Computed values

We ran r2SCAN meta-GGA on Co3Si in P63/mmc and found that its mean Co Bader volume is 10.4 Å³ and its mean Si Bader volume is 11.2 Å³. When GeIr<sub>2</sub>Y<sub>5</sub> in I4/mcm is calculated with r2SCAN meta-GGA, the mean Y Bader volume is 17.8 Å³, the mean Ir Bader volume is 32.7 Å³ and the mean Ge Bader volume is 38.2 Å³. We ran r2SCAN meta-GGA on AlFe<sub>2</sub>La<sub>2</sub> in Cmmm and found that its mean La Bader volume is 24.1 Å³, its mean Fe Bader volume is 19.9 Å³ and its mean Al Bader volume is 27.5 Å³. When TlCdPaBr6 in P-31c is calculated with r2SCAN+rVV10, the mean Tl Bader volume is 32.8 Å³, the mean Cd Bader volume is 24.0 Å³, the mean Pa Bader volume is 21.3 Å³ and the mean Br Bader volume is 39.6 Å³. When HfSc<sub>3</sub>Zn<sub>4</sub> in P4/mmm is calculated with r2SCAN meta-GGA, the mean Sc Bader volume is 12.2 Å³, the mean Hf Bader volume is 17.2 Å³ and the mean Zn Bader volume is 23.0 Å³. When KAgZrSe3 in Cmcm is calculated with r2SCAN+rVV10, the mean K Bader volume is 20.7 Å³, the mean Ag Bader volume is 19.7 Å³, the mean Zr Bader volume is 13.8 Å³ and the mean Se Bader volume is 31.9 Å³. When P<sub>3</sub>Ru<sub>5</sub>Sc<sub>2</sub> in Cmc2<sub>1</sub> is calculated with r2SCAN meta-GGA, the mean Sc Bader volume is 9.8 Å³, the mean Ru Bader volume is 15.9 Å³ and the mean P Bader volume is 14.1 Å³. We ran r2SCAN meta-GGA on Ag2Bi2S3Cl2 in P-1 and found that its mean Ag Bader volume is 19.5 Å³, its mean Bi Bader volume is 23.8 Å³, its mean S Bader volume is 24.5 Å³ and its mean Cl Bader volume is 29.7 Å³.